| Compound | Space group | Case | Functional | Remark | Result | observed |
|---|---|---|---|---|---|---|
| NaW$_{2}$O$_{5}$(AsO$_{4}$) | P2$_{1}$2$_{1}$2$_{1}$ | - | r2SCAN | - | K/μ 1.37; longitudinal sound velocity 4.13 km s⁻¹; sound velocity v$_{T}$ (shear mode) 2.51 km s⁻¹; Debye-averaged speed of sound 2.77 km s⁻¹; θ$_{D}$ 346 K; κ$_{min}$ 0.89 W/m-K | - |
| Ni$_{15}$CuGe$_{4}$ | P4/mmm | - | r2SCAN | - | g(E$_{F}$) 0.70 per eV per atom | - |
| Sr$_{4}$RhTaO$_{8}$ | Cmmm | substitutional N impurity at the O site (N$_{O}$), site 8o at 0.25 0 0.25 | r2SCAN with HSE06 band edges | - | number of unpaired spins in charge state +1 2; number of unpaired spins in charge state 0 1; number of unpaired spins in charge state -1 0.00 | - |
| BaCaFe4O7 | Cc | - | r2SCAN+U | - | relative change in magnetic moment per unit volumetric strain, (dM/M)/(dV/V) 0.10; bulk modulus −V(∂P/∂V) 104 GPa | - |
| BaSrSn | F-43m | - | LDA | - | CBM effective mass 1.12 m₀ | - |
| C$_{10}$H$_{16}$N$_{2}$S$_{2}$ | C2/c | - | r2SCAN+rVV10 | - | compression modulus 14 GPa | - |
| chalcopyrite AgInS$_{2}$ | I-42d | - | r2SCAN | - | Frohlich mass (hole) 0.61 m₀; Frohlich mass (electron) 0.13 m₀ | - |
| Ba$_{3}$Al$_{2}$Bi$_{4}$ | C2/c | - | r2SCAN+rVV10 | - | G-modulus 13.8 GPa; modulus of elasticity 36.1 GPa; ν 0.31; density ρ 6.36 g/cm³; bulk modulus −V(∂P/∂V) 31.7 GPa; universal elastic anisotropy index 2.3 | - |
| YAmV$_{2}$O$_{8}$ | I-4m2 | - | r2SCAN | - | CBM effective mass 39.00 m₀ | - |
| LaNi$_{4}$Si$_{4}$ | I4/m | - | r2SCAN | - | heat of formation -0.58 eV atom⁻¹ | - |
| SrCaZnSbAs | Cmc2$_{1}$ | holes | r2SCAN + SOC | The undoped crystal's own electrons and holes change the coefficient by 10 μV/K or more up to 10¹⁸ per cm³ at 900 K, and the second set's often at heavier doping and lower temperature too. Those values hang on the gap, and on giving electrons and holes the same relaxation time. r2SCAN usually makes a gap too narrow. HSE06 gives these bands a gap of 0.83 eV | highest power factor normalised by the relaxation time at 300 K 3.2 ×10¹⁰ W/(m K² s); highest power factor normalised by the relaxation time at 600 K 10 ×10¹⁰ W/(m K² s); highest power factor normalised by the relaxation time at 900 K 19 ×10¹⁰ W/(m K² s) | - |
| LaAsO$_{3}$ | P2$_{1}$/m | conduction electrons | HSE06 + SOC | - | Seebeck coefficient S at T = 300 K and doping concentration 1e+18 cm⁻³ -543 μV K⁻¹; Seebeck coefficient S at T = 300 K and doping concentration 1e+19 cm⁻³ -347 μV K⁻¹; Seebeck coefficient S at T = 300 K and doping concentration 1e+20 cm⁻³ -166 μV K⁻¹; Seebeck coefficient S at T = 300 K and doping concentration 1e+21 cm⁻³ -55 μV K⁻¹ | - |
| NaCu2AsSe4 | I-42m | - | r2SCAN | - | density ρ 4.77 g/cm³; energy relative to competing phases 47 meV per atom; cohesive energy (E$_{coh}$) 3.11 eV atom⁻¹ | - |
| Zn$_{3}$MnO$_{4}$ | I-42m | - | r2SCAN+U | - | net magnetic moment μ 0.00 μ_B/atom | - |
| SrCuAsF | P4/nmm | - | HSE06 | - | lowest optical-branch frequency at the BZ center (negative for an imaginary mode) 63.06 1/cm | - |
| ordered Sb$_{2}$Te$_{1.5}$Se$_{1.5}$ | Cm | holes | HSE06 + SOC | - | Seebeck coefficient S at T = 300 K and doping concentration 1e+18 cm⁻³ 131 μV K⁻¹; Seebeck coefficient S at T = 300 K and doping concentration 1e+19 cm⁻³ 85 μV K⁻¹; Seebeck coefficient S at T = 300 K and doping concentration 1e+20 cm⁻³ 104 μV K⁻¹ | - |
| ZnS$_{0.923}$O$_{0.077}$ | F-43m | statistically disordered mixed crystal | HSE06 | - | calculated fundamental gap including spin–orbit effects 2.90 eV; calculated band-gap bowing 5.38 eV | - |
| Ca$_{3}$LaV$_{4}$O$_{12}$ | Im-3 | - | r2SCAN | - | atomic volume 11.0 Å3/atom | - |
| cobaltaustinite (CaCo(AsO$_{4}$)(OH)) | - | - | r2SCAN+U shifted to the HSE06 gap | - | long-wavelength refractive index 1.80; electronic dielectric constant 3.23; index of refraction at 589 nm 1.82; birefringence in the long-wavelength limit 0.027; optical anisotropy Δn (589 nm) 0.030; ν$_{d}$ 45 | refractive index = 1.802 (at 589 nm, greatest principal value) |
| TiAl3-type Pd3In | I4/mmm | +2% biaxial strain in the (110) plane | HSE06 | - | lowest optical-branch frequency at the BZ center (negative for an imaginary mode) 124.9 1/cm | - |
| Dy$_{2}$O$_{3}$ | R-3c | - | r2SCAN | - | compression modulus 153 GPa | Dy2O3 (Ia-3): bulk modulus = 150 GPa (293 K) |
| Rb$_{2}$Al$_{2}$BiAsH$_{2}$ | Pm | 1 + 1 superlattice | HSE06 | - | density ρ 4.050 g/cm³; average distance from each atom to its closest neighbor 2.169 Å; cell parameter a 7.001 Å; lattice constant b 4.280 Å; lattice parameter c 7.451 Å; lattice parameter β (conventional cell) 110.2 ° | - |
| SrSbS2Cl | C2/m | - | PBEsol | - | lowest optical-branch frequency at the BZ center (negative for an imaginary mode) 21.18 1/cm; one-third of the trace of the high-frequency dielectric tensor 5.838; zero-frequency electronic refractive index (directional average) 2.416 | - |
| Sc4La4Sb3As | Amm2 | - | MACE-MPA-0 (machine-learned potential) | - | heat of formation -0.71 eV atom⁻¹ | - |
| Ga4HCl6 | Pmn21 | - | r2SCAN+rVV10 | - | second-order elastic constant C$_{11}$ 29.5 GPa; second-order elastic constant C$_{12}$ 13.1 GPa; second-order elastic constant C$_{13}$ 11.3 GPa; second-order elastic constant C$_{22}$ 23.6 GPa; second-order elastic constant C$_{23}$ 10.4 GPa; second-order elastic constant C$_{33}$ 28.6 GPa | - |
| NbSi$_{4}$C$_{5}$ | I-4m2 | - | PET-OMAD-S (machine-learned potential) | - | elastic tensor component C$_{44}$ 70.40 GPa; Hill-averaged Poisson ratio 0.306; longitudinal wave velocity of the polycrystalline aggregate 9.091 km s⁻¹; aggregate shear-wave velocity V$_{S}$ 4.810 km s⁻¹; θ$_{D}$ from the mean sound velocity 718.1 K | - |
| ThMgGe$_{2}$ | I4/mmm | - | r2SCAN | - | EFG V$_{zz}$ (Th) 15.3 ×10²¹ V/m²; EFG asymmetry (Th) 0.00; Th NQCC (absolute value) 1152 MHz; max. NQR freq. (Th) 346 MHz; EFG V$_{zz}$ (Mg) -0.21 ×10²¹ V/m²; EFG asymmetry (Mg) 0.00 | - |
| YRe$_{4}$B$_{4}$ | P4$_{2}$/nmc | - | r2SCAN | - | density of states at the Fermi energy including spin-orbit interaction 0.61 per eV per atom | - |
| Na2HgBr3Cl | Amm2 | - | PET-OMAD-S+D3(BJ) (machine-learned potential) | - | compression modulus 19 GPa | - |
| InGaTe | P3m1 | - | PET-OMAD-S (machine-learned potential) | - | lowest optical-branch frequency at the BZ center (negative for an imaginary mode) 71.91 1/cm | - |
| C$_{7}$H$_{9}$N$_{3}$O$_{4}$ | P-1 | - | r2SCAN+rVV10 | - | average net Bader charge per C atom 0.42 e; average net Bader charge per H atom 0.33 e; average net Bader charge per O atom -0.90 e; average net Bader charge per N atom -0.78 e | - |
| Nd$_{3}$Si$_{2}$O$_{8}$Cl | C2/c | at 300 K | r2SCAN | - | lattice thermal conductivity (k$_{L}$) 1.8 W/m-K; lattice thermal conductivity κ$_{l}$ in the absence of isotopic disorder 1.8 W/m-K; lattice thermal conductivity at a crystallite size of 100 nm 1.5 W/m-K; phonon thermal diffusivity 0.82 mm²/s; volumetric heat capacity at constant volume 2.15 MJ/(m³ K); heat-capacity-weighted mean anharmonic linewidth relative to frequency (%) 3.4 | - |